DFT results

| compound | method | remark | result |
|---|---|---|---|
| film of C15 YPt2(111) on hexagonal K3Sb(0001) | r2SCAN+rVV10 | this method failed a lab check: work of separation | work of separation W_sep 1.01 J m⁻² |
| film of tetragonal ZrO2(100) on monoclinic Ag2ZnSiO4(010) | r2SCAN+rVV10 | - | work of separation W_sep 1.74 J m⁻²; shortest film–substrate distance 1.99 Å; interface dipole -0.36 eV |
| film of tetragonal AgInS2(101) on tetragonal ZnSnAs2(101), fit 2 | r2SCAN+rVV10 | - | ideal work of separation 0.74 J m⁻²; shortest cross-interface distance d_min 2.34 Å |
| film of defect chalcopyrite ZnIn2Se4(001) on cubic SrZrO3(100), fit 2 | r2SCAN+rVV10 | - | work of separation W_sep 1.19 J m⁻²; shortest film–substrate distance 2.16 Å; interface dipole 2.19 eV |